| Formula | Functional | Result |
|---|---|---|
| PtCoO$_{2}$(01$\bar{1}$2) on LaVO$_{4}$(011) | r2SCAN+rVV10 | shortest interatomic distance across the interface 1.86 Å; interface dipole barrier 0.710 eV |
| Au(110) on HgCdO$_{2}$(010), fit 3 | r2SCAN+rVV10 | shortest interatomic distance across the interface 2.32 Å; interface dipole barrier 0.492 eV |
| Al(100) on ZnAl$_{2}$O$_{4}$(110), fit 4 | r2SCAN+rVV10 | shortest interatomic distance across the interface 1.84 Å; interface dipole barrier -0.181 eV |
| YZn(110) on PtO$_{2}$(010) | r2SCAN+rVV10 | shortest interatomic distance across the interface 1.91 Å; interface dipole barrier -3.76 eV |
| Ru$_{7}$B$_{3}$(10$\bar{1}$0) on Ba$_{4}$As$_{2}$O(001) | r2SCAN+rVV10 | shortest interatomic distance across the interface 2.40 Å; interface dipole barrier 2.38 eV |
| RhSi(100) on ZnSb$_{2}$O$_{6}$(100) | r2SCAN+rVV10 | shortest interatomic distance across the interface 1.63 Å; interface dipole barrier -1.97 eV |
| hexagonal TaSi2(0001) deposited on orthorhombic Ag2BaSnSe4(010) | r2SCAN+rVV10 | shortest interatomic distance across the interface 2.46 Å; interface dipole barrier -0.50 eV |
| BeF$_{2}$(10$\bar{1}$0) on ferroelectric orthorhombic HfO$_{2}$(110) | r2SCAN+rVV10 | shortest interatomic distance across the interface 1.49 Å |
| P63/mmc Zn(0001) on Fm-3m Li2Te(111) | r2SCAN+rVV10 | shortest interatomic distance across the interface 2.68 Å; interface dipole barrier 1.18 eV |
| Ta$_{2}$Ni(101) on InGaAs$_{2}$(100) [zincblende (110)] | r2SCAN+rVV10 | shortest interatomic distance across the interface 2.36 Å; interface dipole barrier -0.225 eV |
| Im-3m W(110) on Pmc21 ScAlN2(110) [wurtzite (10-10)] | r2SCAN+rVV10 | shortest interatomic distance across the interface 1.97 Å; interface dipole barrier 2.01 eV |
| RuB$_{2}$(110) on LaInO$_{3}$(100) | r2SCAN+rVV10 | shortest interatomic distance across the interface 1.43 Å; interface dipole barrier 1.59 eV |
| Nb$_{3}$B$_{4}$(001) on triclinic HfZrO$_{4}$(001) [baddeleyite (001)] | r2SCAN+rVV10 | shortest interatomic distance across the interface 1.98 Å; interface dipole barrier -0.364 eV |
| Pmmn Cu3Sn(100) on F-43m AlSb(110) | r2SCAN+rVV10 | shortest interatomic distance across the interface 2.45 Å; interface dipole barrier 0.318 eV |
| P63/mmc Zr(0001) on Fd-3m MgAl2O4(111) | r2SCAN+rVV10 | shortest interatomic distance across the interface 2.17 Å; interface dipole barrier 4.03 eV |
| BiFeO$_{3}$(11$\bar{2}$0) on K$_{2}$Te(110) | r2SCAN+rVV10 | shortest interatomic distance across the interface 2.55 Å |